Computed values

[BEEF-vdW] Ca2Pd4SiGeBi2 (space group Amm2): unit-cell volume = 452.1 Å³, number of atoms in the cell = 20
[DFT (PBEsol)] Y2Sc3N5 (space group I4/mmm): volume of the conventional unit cell (20 atoms) = 250.6 Å³, volume per atom = 12.53 Å³